| crystal | symmetry | system | method | remark | result |
|---|---|---|---|---|---|
| gallium orthovanadate | Cmcm | - | DFT-r2SCAN | - | pressure shift rate of the highest-frequency vibrational mode 1.8 cm-1/GPa; Grüneisen parameter γ_i of the highest-wavenumber mode 0.20; min. Grüneisen γ (modes ≥ 50 cm-1) -0.1; modulus of volume elasticity 107 GPa |
| C18H13BrN2O2 | Pc | - | r²SCAN+rVV10 | - | avg. Bader vol. (C) 10.1 Å³; avg. Bader vol. (H) 6.0 Å³; avg. Bader vol. (O) 16.9 Å³; avg. Bader vol. (N) 12.5 Å³; avg. Bader vol. (Br) 36.7 Å³ |
| amorphous cobalt-zirconium-boron (69 at.% Co, 13 at.% Zr and 18 at.% B) | - | - | DFT-r2SCAN | a learned potential made the glass; this method failed its lab check | lattice thermal conductivity κ_L at 300 K 0.81 W m-1 K-1 |
| Ba3Si6O12N2(11-21) surface | P-3 | outermost layer N, subsurface SiO, from the bulk band edges | DFT-r2SCAN | - | conduction band minimum below the vacuum level 1.53 eV |
| Zn3Sc2Os | P4/mmm | on the lattice of Mg3Sc2Os | SevenNet-0 (machine-learned potential) | - | lowest zone-centre optic mode frequency (negative when imaginary) 10.33 1/cm |
| manganese(III) arsenate | P21/c | - | r²SCAN+U and HSE06 | - | electronic contribution to the dielectric constant 3.82; ionic dielectric constant ε_ion 5.74; n 1.95; linear birefringence 0.115; below-gap reflectance 0.104; electronic polarizability α_e 8.35 Å³ per formula unit |
| Mn31ReN32 (manganese rhenium nitride) | Pm-3m | (110)-oriented surface | DFT-r2SCAN | - | surface energy per unit area 1.57 J/m^2 |
| HfTiGa4Al6 intermetallic | I-42m | - | DFT-r2SCAN | - | cell length a 5.629 Å; lattice parameter c 13.05 Å; ρ 5.356 g/cm3; average nearest-neighbour interatomic distance 2.608 Å |
| Au2SnF8 (gold tin fluoride) | P-1 | - | DFT-HSE06 | - | calculated energy band gap of an isolated layer 3.34 eV |
| Li3Sr2C6O6N6F | P63/m | for T = 300 K | DFT-r2SCAN | - | phonon frequency below which 50% of the heat is carried for a grain size of 100 nm 72 1/cm; phonon frequency below which 90% of the heat is carried for a grain size of 100 nm 179 1/cm |
| C12H9BrClN3O3 | Cc | - | r²SCAN+rVV10 | - | E_hull 416 meV per atom; E_coh 4.90 eV/atom; ρ 1.92 g/cm3 |
| Ti2Rh3Ga intermetallic | C2/m | - | DFT-PBEsol | - | elastic shear modulus 76 GPa; modulus of elasticity in tension 205 GPa |